First-principles data

Cs<sub>2</sub>KCd<sub>3</sub>P<sub>3</sub> (space group P-62m, no. 189)
functional: r²SCANh
total magnetic moment per atom: 0.00 Bohr magnetons per atom

ordered Ba<sub>1.5</sub>Ca<sub>0.5</sub>PBr (space group Cm, no. 8)
functional: r²SCAN+rVV10
total magnetic moment per atom: 0.00 Bohr magnetons per atom

Na<sub>2</sub>Tl<sub>2</sub>SiTe<sub>4</sub> (space group C2/c, no. 15)
functional: r²SCAN+rVV10
total magnetic moment per atom: 0.00 Bohr magnetons per atom

Ho<sub>7</sub>In (space group Fm-3m, no. 225)
functional: DFT (r2SCAN)
remark: 4f moments left out
total magnetic moment per atom: 0.00 Bohr magnetons per atom

Cs<sub>3</sub>H<sub>2</sub>(SH) (space group Pmm2, no. 25)
functional: r²SCAN+rVV10
total magnetic moment per atom: 0.00 Bohr magnetons per atom

Rb<sub>2</sub>C<sub>6</sub>I (space group P-3m1, no. 164)
functional: DFT (r2SCAN)
total magnetic moment per atom: 0.00 Bohr magnetons per atom

Sr<sub>2</sub>MgIrO<sub>6</sub> (space group I4/m, no. 87)
functional: r²SCAN+rVV10
total magnetic moment per atom: 0.00 Bohr magnetons per atom

Cd(OH)<sub>2</sub> (space group P-3m1, no. 164)
functional: DFT (r2SCAN)
total magnetic moment per atom: 0.00 Bohr magnetons per atom